Compound & Symmetry & Method & Transport spin polarization (negative if minority spins dominate) [%] & ω_p,min over all directions [eV] & Maximum plasma frequency over all directions [eV] & Resistivity scaling figure of merit ρ_0 × λ [10⁻¹⁶ Ω m²] & Resistivity–mean free path product along the most favorable axis [10⁻¹⁶ Ω m²] & ρλ figure of merit along the least favorable axis [10⁻¹⁶ Ω m²] \\
\hline
IrAl₄ & C2/m & r²SCAN & 0.00 & 3.54 & 5.60 & 17.8 & 11.3 & 26.9 \\